Simulation summary

molybdic oxide (MoO3) [#173] | r2SCAN+U | magnetic moment: 0.00 μB/formula unit
Rb2Bi2Si3O12 [#198] | r2SCAN | net moment: 0.00 μB/formula unit